compound; space group; theory; remark; result
AgMg(SO₄)₂; #14; DFT-r2SCAN; -; net magnetic moment per formula unit 0.00 μB
Cu₂ZnSiTeSe₃; #8; DFT-r2SCAN; -; magnetic moment per formula unit 0.00 μB
Mg₂Hg₂RuO₆; #12; DFT-r2SCAN; -; magnetic moment 0.00 μB per formula unit
Ba2Rh4GaSn; P-3m1; r²SCAN+rVV10; -; magnetic moment 0.00 μB/formula unit
V₄OF₁₁; #1; r²SCAN+U; -; total spin moment 7.00 μB/formula unit
LuFeBC; #99; DFT (LDA); another spin order may be lower; magnetic moment per formula unit 1.35 μB
Fe₃Se₄; #12; DFT-PBE; other calculations of this phase find no net moment; total spin moment per formula unit 3.38 μB
Ti₃IrGa₅; #189; DFT-r2SCAN; -; magnetic moment 0.00 μB per formula unit
CaEuTe₂; #62; DFT-PBE; -; net moment 7.0 μB/formula unit
NdHfSbO₆; #149; DFT-HSE06; 4f moments left out; total spin moment 0.00 μB/formula unit
VSb₂; #58; DFT-r2SCAN; the magnetic order is undecided; total magnetic moment 2.7 μB/formula unit
CuScSe₂; #12; r²SCAN+rVV10; -; magnetic moment 0.00 μB/formula unit